Computed values

Task: estimate the HSE06 + SOC result for holes in As1 Ca1 F1 O4 Zn1 in C2/c.
Answer: S (300 K, doping 1e+18 cm⁻³) 703 uV/K, S (300 K, doping 1e+19 cm⁻³) 505 uV/K, S (300 K, doping 1e+20 cm⁻³) 310 uV/K and S (300 K, doping 1e+21 cm⁻³) 136 uV/K

Q: What does r2SCAN + SOC give for electrons in Ag4 Hg3 Se9 Sn2 in P1 (remark: The undoped crystal's own electrons and holes change the coefficient by 10 μV/K or more up to 10¹⁸ per cm³ at 900 K, and the second set's often at heavier doping and lower temperature too. Those values hang on the gap, and on giving electrons and holes the same relaxation time. r2SCAN usually makes a gap too narrow. HSE06 gives these bands a gap of 0.95 eV)?
A: The S (300 K, doping 1e+18 cm⁻³) is -253 uV/K, the S (300 K, doping 1e+19 cm⁻³) is -96 uV/K and the S (300 K, doping 1e+20 cm⁻³) is -29 uV/K.

Task: estimate the HSE06 + SOC result for electrons in Ge1 I2 La2 in R-3m.
Answer: S (300 K, doping 1e+18 cm⁻³) -575 uV/K, S (300 K, doping 1e+19 cm⁻³) -377 uV/K, S (300 K, doping 1e+20 cm⁻³) -181 uV/K and S (300 K, doping 1e+21 cm⁻³) -31 uV/K

Task: estimate the HSE06 + SOC result for holes in AgIn2SbTe2 in I-4m2.
Answer: S (300 K, doping 1e+18 cm⁻³) 383 uV/K, S (300 K, doping 1e+19 cm⁻³) 213 uV/K, S (300 K, doping 1e+20 cm⁻³) 90 uV/K and S (300 K, doping 1e+21 cm⁻³) 27 uV/K

Q: What does r2SCAN + SOC give for electrons in SrB2O4 in P21/c?
A: The S (300 K, doping 1e+18 cm⁻³) is -526 uV/K, the S (300 K, doping 1e+19 cm⁻³) is -335 uV/K, the S (300 K, doping 1e+20 cm⁻³) is -180 uV/K and the S (300 K, doping 1e+21 cm⁻³) is -65 uV/K.

Q: What does r2SCAN + SOC give for holes in BaSi2O5 in C2/c (remark: The holes are so heavy that they may hop rather than move in bands, which the calculation assumes)?
A: The S (300 K, doping 1e+18 cm⁻³) is 675 uV/K, the S (300 K, doping 1e+19 cm⁻³) is 477 uV/K and the S (300 K, doping 1e+20 cm⁻³) is 281 uV/K.

Task: estimate the r2SCAN + SOC result for holes in NiAs-type magnesium selenide in P63/mmc.
Answer: S (300 K, doping 1e+18 cm⁻³) 520 uV/K, S (300 K, doping 1e+19 cm⁻³) 328 uV/K, S (300 K, doping 1e+20 cm⁻³) 173 uV/K and S (300 K, doping 1e+21 cm⁻³) 59 uV/K

Task: estimate the HSE06 + SOC result for holes in In2 Se2 Te1 in C2/m.
Answer: S (300 K, doping 1e+18 cm⁻³) 531 uV/K, S (300 K, doping 1e+19 cm⁻³) 333 uV/K and S (300 K, doping 1e+20 cm⁻³) 136 uV/K

Q: What does r2SCAN + SOC give for electrons in Ba3 O9 Sn2 Zr1 in P-3m1?
A: The S (300 K, doping 1e+18 cm⁻³) is -362 uV/K, the S (300 K, doping 1e+19 cm⁻³) is -176 uV/K and the S (300 K, doping 1e+20 cm⁻³) is -51 uV/K.

Task: estimate the HSE06 + SOC result for electrons in N1 S1 Sn1 in P21/c.
Answer: S (300 K, doping 1e+18 cm⁻³) -500 uV/K, S (300 K, doping 1e+19 cm⁻³) -304 uV/K and S (300 K, doping 1e+20 cm⁻³) -128 uV/K

Task: estimate the r2SCAN + SOC result for holes in alpha-BiB3O6 in C2.
Answer: S (300 K, doping 1e+18 cm⁻³) 645 uV/K, S (300 K, doping 1e+19 cm⁻³) 447 uV/K, S (300 K, doping 1e+20 cm⁻³) 252 uV/K and S (300 K, doping 1e+21 cm⁻³) 78 uV/K

Task: estimate the HSE06 + SOC result for holes in Mo2 O11 V2 in R-3m.
Answer: S (300 K, doping 1e+18 cm⁻³) 714 uV/K, S (300 K, doping 1e+19 cm⁻³) 516 uV/K, S (300 K, doping 1e+20 cm⁻³) 324 uV/K and S (300 K, doping 1e+21 cm⁻³) 161 uV/K

Q: What does HSE06 + SOC give for holes in Ba4ZrO6 in R-3c?
A: The S (300 K, doping 1e+18 cm⁻³) is 538 uV/K, the S (300 K, doping 1e+19 cm⁻³) is 342 uV/K, the S (300 K, doping 1e+20 cm⁻³) is 166 uV/K and the S (300 K, doping 1e+21 cm⁻³) is 67 uV/K.

Q: What does HSE06 + SOC give for holes in Ba2 La1 O6 Sb1 in C2/m (remark: The holes are so heavy that they may hop rather than move in bands, which the calculation assumes)?
A: The S (300 K, doping 1e+18 cm⁻³) is 802 uV/K, the S (300 K, doping 1e+19 cm⁻³) is 603 uV/K, the S (300 K, doping 1e+20 cm⁻³) is 405 uV/K and the S (300 K, doping 1e+21 cm⁻³) is 204 uV/K.

Task: estimate the r2SCAN + SOC result for electrons in orthorhombic potassium thioantimonate.
Answer: S (300 K, doping 1e+18 cm⁻³) -541 uV/K, S (300 K, doping 1e+19 cm⁻³) -344 uV/K, S (300 K, doping 1e+20 cm⁻³) -163 uV/K and S (300 K, doping 1e+21 cm⁻³) -48 uV/K

Task: estimate the r2SCAN + SOC result for electrons in cubic cesium lead trichloride.
Answer: S (300 K, doping 1e+18 cm⁻³) -283 uV/K, S (300 K, doping 1e+19 cm⁻³) -116 uV/K and S (300 K, doping 1e+20 cm⁻³) -36 uV/K

Q: What does r2SCAN + SOC give for holes in Ag1 Ga1 Se3 Zn1 in Cm (remark: The undoped crystal's own electrons and holes change the coefficient by 10 μV/K or more up to 10¹⁸ per cm³ at 600 K and up to 10¹⁹ at 900 K, and the second set's often at heavier doping and lower temperature too. Those values, of which some even have their sign reversed, hang on the gap, and on giving electrons and holes the same relaxation time. r2SCAN usually makes a gap too narrow. HSE06 gives these bands a gap of 1.14 eV)?
A: The S (300 K, doping 1e+18 cm⁻³) is 578 uV/K, the S (300 K, doping 1e+19 cm⁻³) is 380 uV/K, the S (300 K, doping 1e+20 cm⁻³) is 184 uV/K and the S (300 K, doping 1e+21 cm⁻³) is 34 uV/K.

Q: What does r2SCAN + SOC give for electrons in B1 Bi3 O9 Te1 in P63?
A: The S (300 K, doping 1e+18 cm⁻³) is -512 uV/K, the S (300 K, doping 1e+19 cm⁻³) is -316 uV/K, the S (300 K, doping 1e+20 cm⁻³) is -137 uV/K and the S (300 K, doping 1e+21 cm⁻³) is -24 uV/K.

Q: What does r2SCAN + SOC give for electrons in Ni1 P2 Zr2 in P63/mmc (remark: The undoped crystal's own electrons and holes change the coefficient by 10 μV/K or more up to 10²¹ per cm³ at 300 K, up to 10²¹ at 600 K and up to 10²¹ at 900 K, and the second set's often at heavier doping and lower temperature too. Those values hang on the overlap, and on giving electrons and holes the same relaxation time. r2SCAN can close a real gap. HSE06 gives these bands no gap)?
A: The S (300 K, doping 1e+18 cm⁻³) is -12 uV/K, the S (300 K, doping 1e+19 cm⁻³) is -12 uV/K, the S (300 K, doping 1e+20 cm⁻³) is -14 uV/K and the S (300 K, doping 1e+21 cm⁻³) is -20 uV/K.

Task: estimate the r2SCAN + SOC result for electrons in BaSrZnAs2 in Cmc21 (remark: The undoped crystal's own electrons and holes change the coefficient by 10 μV/K or more up to 10¹⁸ per cm³ at 900 K, and the second set's often at heavier doping and lower temperature too. Those values hang on the gap, and on giving electrons and holes the same relaxation time. r2SCAN usually makes a gap too narrow. HSE06 gives these bands a gap of 1.08 eV).
Answer: S (300 K, doping 1e+18 cm⁻³) -399 uV/K, S (300 K, doping 1e+19 cm⁻³) -217 uV/K, S (300 K, doping 1e+20 cm⁻³) -77 uV/K and S (300 K, doping 1e+21 cm⁻³) -20 uV/K

Task: estimate the HSE06 + SOC result for holes in monazite-type calcium sulphate (remark: The holes are so heavy that they may hop rather than move in bands, which the calculation assumes).
Answer: S (300 K, doping 1e+18 cm⁻³) 747 uV/K, S (300 K, doping 1e+19 cm⁻³) 549 uV/K, S (300 K, doping 1e+20 cm⁻³) 351 uV/K and S (300 K, doping 1e+21 cm⁻³) 161 uV/K

Task: estimate the r2SCAN + SOC result for holes in B2 In1 Nb1 O6 in Pmn21.
Answer: S (300 K, doping 1e+18 cm⁻³) 586 uV/K, S (300 K, doping 1e+19 cm⁻³) 389 uV/K, S (300 K, doping 1e+20 cm⁻³) 202 uV/K and S (300 K, doping 1e+21 cm⁻³) 69 uV/K

Q: What does r2SCAN + SOC give for electrons in zirconium fluoride (ZrF4) in P21/c?
A: The S (300 K, doping 1e+18 cm⁻³) is -635 uV/K, the S (300 K, doping 1e+19 cm⁻³) is -438 uV/K, the S (300 K, doping 1e+20 cm⁻³) is -245 uV/K and the S (300 K, doping 1e+21 cm⁻³) is -89 uV/K.

Q: What does HSE06 + SOC give for holes in eulytite (bismuth orthosilicate)?
A: The S (300 K, doping 1e+18 cm⁻³) is 603 uV/K, the S (300 K, doping 1e+19 cm⁻³) is 405 uV/K, the S (300 K, doping 1e+20 cm⁻³) is 214 uV/K and the S (300 K, doping 1e+21 cm⁻³) is 69 uV/K.

Task: estimate the HSE06 + SOC result for holes in cubic dicalcium stannide.
Answer: S (300 K, doping 1e+18 cm⁻³) 656 uV/K, S (300 K, doping 1e+19 cm⁻³) 458 uV/K, S (300 K, doping 1e+20 cm⁻³) 270 uV/K and S (300 K, doping 1e+21 cm⁻³) 135 uV/K

Q: What does r2SCAN + SOC give for holes in As2Te2Se in R-3m (remark: The undoped crystal's own electrons and holes change the coefficient by 10 μV/K or more up to 10¹⁸ per cm³ at 600 K and up to 10¹⁹ at 900 K, and the second set's often at heavier doping and lower temperature too. Those values, of which some even have their sign reversed, hang on the gap, and on giving electrons and holes the same relaxation time. r2SCAN usually makes a gap too narrow. HSE06 gives these bands a gap of 0.61 eV)?
A: The S (300 K, doping 1e+18 cm⁻³) is 522 uV/K, the S (300 K, doping 1e+19 cm⁻³) is 328 uV/K, the S (300 K, doping 1e+20 cm⁻³) is 157 uV/K and the S (300 K, doping 1e+21 cm⁻³) is 58 uV/K.

Task: estimate the HSE06 result for electrons in K1 Pr1 Te2 in R-3m.
Answer: S (300 K, doping 1e+18 cm⁻³) -520 uV/K, S (300 K, doping 1e+19 cm⁻³) -324 uV/K, S (300 K, doping 1e+20 cm⁻³) -144 uV/K and S (300 K, doping 1e+21 cm⁻³) -41 uV/K

Task: estimate the HSE06 + SOC result for electrons in Ba2 Br1 Cu1 O2 in R-3m.
Answer: S (300 K, doping 1e+18 cm⁻³) -596 uV/K, S (300 K, doping 1e+19 cm⁻³) -399 uV/K, S (300 K, doping 1e+20 cm⁻³) -210 uV/K and S (300 K, doping 1e+21 cm⁻³) -69 uV/K

Task: estimate the r2SCAN + SOC result for holes in CaBi2O6 in P42/mnm (remark: The undoped crystal's own electrons and holes change the coefficient by 10 μV/K or more up to 10¹⁹ per cm³ at 300 K, up to 10²⁰ at 600 K and up to 10²¹ at 900 K, and the second set's often at heavier doping and lower temperature too. Those values, of which some even have their sign reversed, hang on the gap, and on giving electrons and holes the same relaxation time. r2SCAN usually makes a gap too narrow. HSE06 gives these bands a gap of 0.99 eV).
Answer: S (300 K, doping 1e+18 cm⁻³) -156 uV/K, S (300 K, doping 1e+19 cm⁻³) 254 uV/K, S (300 K, doping 1e+20 cm⁻³) 212 uV/K and S (300 K, doping 1e+21 cm⁻³) 64 uV/K

Q: What does r2SCAN + SOC give for electrons in In2 Sn1 Te4 in I-4 (remark: The undoped crystal's own electrons and holes change the coefficient by 10 μV/K or more up to 10¹⁸ per cm³ at 600 K and up to 10¹⁹ at 900 K, and the second set's often at heavier doping and lower temperature too. Those values hang on the gap, and on giving electrons and holes the same relaxation time. r2SCAN usually makes a gap too narrow. HSE06 gives these bands a gap of 0.66 eV)?
A: The S (300 K, doping 1e+18 cm⁻³) is -352 uV/K, the S (300 K, doping 1e+19 cm⁻³) is -165 uV/K and the S (300 K, doping 1e+20 cm⁻³) is -46 uV/K.

Task: estimate the r2SCAN + SOC result for electrons in Cd1 Cu2 S2 Si1 Te2 in C2.
Answer: S (300 K, doping 1e+18 cm⁻³) -258 uV/K, S (300 K, doping 1e+19 cm⁻³) -99 uV/K and S (300 K, doping 1e+20 cm⁻³) -61 uV/K

Task: estimate the r2SCAN + SOC result for electrons in Ir1 Si1 Ta1 in Pnma (remark: The undoped crystal's own electrons and holes change the coefficient by 10 μV/K or more up to 10²¹ per cm³ at 300 K, up to 10²¹ at 600 K and up to 10²¹ at 900 K, and the second set's often at heavier doping and lower temperature too. Those values hang on the overlap, and on giving electrons and holes the same relaxation time. HSE06 gives these bands no gap).
Answer: S (300 K, doping 1e+18 cm⁻³) 0 uV/K, S (300 K, doping 1e+19 cm⁻³) 0 uV/K, S (300 K, doping 1e+20 cm⁻³) 0 uV/K and S (300 K, doping 1e+21 cm⁻³) -3 uV/K